{"compound": "AsCu3Se4", "space_group": "P-43m", "method": "DFT-r2SCAN", "elastic shear modulus [GPa]": 21.6, "elastic modulus (E) [GPa]": 58.5, "Poisson's coefficient ν": 0.36, "calculated density [g/cm^3]": 5.63, "B [GPa]": 68.6, "elastic anisotropy index Aᵁ": 0.45, "expt.": "AsCu3Se4 (I-42m): shear modulus = 25.2 GPa (298 K, ultrasound), Young's modulus = 70 GPa (298 K), density = 5.61 g/cm³"}
{"compound": "C2TeY2", "space_group": "C2/c", "method": "DFT-r2SCAN", "average Bader charge of Y [e]": 1.84, "average Bader charge of C [e]": -1.15, "average Bader charge of Te [e]": -1.37}
{"compound": "Ba2Ga2Ir", "space_group": "R-3m", "method": "r²SCAN+rVV10", "asymmetry parameter of the electric field gradient at Ba": 0.00, "Vzz(Ga) [×10²¹ V/m²]": 9.53, "asymmetry parameter of the electric field gradient at Ga": 0.00}
{"compound": "CaHfO8V2", "space_group": "I-4m2", "method": "DFT-r2SCAN", "remark": "signs depend on the cell's orientation", "bare electronic contribution to r13 [pm/V]": 0.52, "bare electronic contribution to r51 [pm/V]": 0.43}
{"compound": "Cd3MgTe4", "space_group": "P-43m", "system": "vacant Cd site", "method": "r²SCAN+rVV10 with HSE06 band edges", "remark": "further charges may be stable", "zero-phonon line for electron capture in charge state -1 [eV]": 1.10, "lattice relaxation energy for electron capture by the -1 charge state [eV]": 0.44, "⟨ħω⟩ (e⁻ capture, initial q = -1) [meV]": 14, "lower limit on the Huang–Rhys factor for electron capture by a center of charge -1": 30.2, "classical nonradiative multiphonon (NMP) barrier for electron capture in charge state -1 [eV]": 0.25, "PL band maximum ħω_max for radiative capture of a CBM electron in charge state -1 [eV]": 0.67}
{"compound": "O7Sn2Sr3", "space_group": "Cmcm", "method": "DFT-r2SCAN", "remark": "has imaginary modes; without LO-TO splitting", "highest phonon wavenumber at q = 0 (without LO–TO splitting) [1/cm]": 767}
{"compound": "ClORb3", "space_group": "Pnma", "method": "r²SCAN with spin–orbit coupling", "VB spin splitting [meV]": 0.00, "coefficient α of the SOC-induced valence-band spin splitting [eV Å]": 0.00, "conduction-band spin splitting [meV]": 0.00, "conduction band spin splitting parameter αc [eV Å]": 0.00}
{"compound": "RbK3(TeO3)2", "space_group": "P-3", "method": "r²SCAN shifted to the HSE06 gap", "n(0)": 1.70, "optical dielectric constant": 2.91, "RI at 589 nm": 1.74, "long-wavelength birefringence": 0.095, "optical anisotropy Δn (589 nm)": 0.107, "Abbe's number": 30}
{"compound": "Cu2InZr2", "space_group": "Cmmm", "method": "DFT-r2SCAN", "stiffness coefficient c11 [GPa]": 174, "stiffness coefficient c12 [GPa]": 86.8, "stiffness coefficient c13 [GPa]": 113, "stiffness coefficient c22 [GPa]": 211, "stiffness coefficient c23 [GPa]": 59.8, "stiffness coefficient c33 [GPa]": 136}
{"compound": "BiS2Sb5Se4Te3", "space_group": "P1", "method": "r²SCAN+D3(BJ)", "calculated band-gap energy [eV]": 0.73}
{"compound": "NiO4Pt", "space_group": "C2/m", "method": "rVV10", "lowest zone-centre optic mode frequency (negative when imaginary) [1/cm]": 184.8}
{"compound": "Br2I4TiTl2", "space_group": "C2/m", "method": "DFT-HSE06", "calculated band-gap energy [eV]": 1.73}
{"compound": "Fe3Co", "space_group": "Cmme", "method": "DFT-r2SCAN", "reflection dip wavelength λ_dip [nm]": 390, "reflectivity at the dip wavelength [%]": 49}
{"compound": "ScPtSb(110) (F-43m)/Ca4Sb2O(001) (I4/mmm) junction, fit 2", "method": "r²SCAN+rVV10 with HSE06 band edges", "VBO (ScPtSb relative to Ca4Sb2O) [eV]": 1.03, "CBO (ScPtSb relative to Ca4Sb2O) [eV]": 0.439}
{"compound": "MgZnTe2", "space_group": "I-42d", "system": "V on Mg's site", "method": "r²SCAN+rVV10 with HSE06 band edges", "zero-phonon line for electron capture in charge state +1 [eV]": 1.75, "lattice relaxation energy for electron capture by the +1 charge state [eV]": 0.28, "⟨ħω⟩ (e⁻ capture, initial q = +1) [meV]": 19, "lower limit on the Huang–Rhys factor for electron capture by a center of charge +1": 15.1, "classical nonradiative multiphonon (NMP) barrier for electron capture in charge state +1 [eV]": 1.93, "PL band maximum ħω_max for radiative capture of a CBM electron in charge state +1 [eV]": 1.47}
{"compound": "La3MgTi4O12", "space_group": "P1", "method": "r²SCAN+U", "logarithmic derivative of the magnetic moment with respect to volume": 0.62, "B [GPa]": 167}